SevenNet-0 (machine-learned potential) run on Li8ICl7 [Fm-3m] finished: mixing enthalpy with respect to Fm-3m LiCl and Fm-3m LiI = 31.41 meV atom⁻¹